triclinic Mn<sub>3</sub>Cr<sub>3</sub>Nb<sub>2</sub>O<sub>16</sub> (space group P1) was studied in r2SCAN+U, where its electron density of states mass equals 4.5 m_e, its effective density of conduction states at 300 K equals 2.4e+20 per cm³, its distance to the next conduction band of its spin equals 0.84 eV, its distance to the conduction bottom of the other spin equals 1.52 eV, its hole mass equals 6.4 m_e and its hole density of states mass equals 4.0 m_e.
Within r2SCAN+U, tetragonal Mg<sub>30</sub>ZnFeO<sub>32</sub> (space group P4/mmm) is found to have a rms displacement along one axis at 298 K (Mg) of 0.063 Å, a rms displacement along one axis at 298 K (Zn) of 0.067 Å, a rms displacement along one axis at 298 K (Fe) of 0.060 Å and a rms displacement along one axis at 298 K (O) of 0.063 Å.
a film of AlGaAs<sub>2</sub>(100) [zincblende (110)] on ZnSnAs<sub>2</sub>(110) was studied in r2SCAN+rVV10, where its work of separation equals 1.75 J/m², its shortest distance across equals 2.45 Å and its interface dipole equals -0.04 eV.
tetragonal BaGdO (space group P4/nmm) was studied in r²SCAN, where its volume equals 35.2 Å³ per atom.
Within r2SCAN+rVV10, the 119Sn Mössbauer spectrum of USn2Cl8 (space group C2/m) is found to have an isomer shift against CaSnO3 or SnO2 (Sn) of 4.00 mm/s, a quadrupole splitting (Sn) of 0.86 mm/s, a field gradient Vzz (Sn) of -10.3 ×10²¹ V/m² and a field gradient's asymmetry (Sn) of 0.18.
Within r2SCAN+SOC, monoclinic CrNi<sub>6</sub>Rh<sub>2</sub> (space group C2/m) is found to have a spin magnetisation of 0.29 T.
Br on Se's site in Mg3Se2S (space group Cc) (site 4a at 0.38 0.08 0.13) was studied in HSE, where its transition level above valence band (+1/0) equals 3.77 eV and its transition level below conduction band (+1/0) equals 0.08 eV.
Within PET-OMAD-S (machine-learned potential), tetragonal NiCuSn (space group I4/mmm) is found to have a volume of 14.4 Å³ per atom.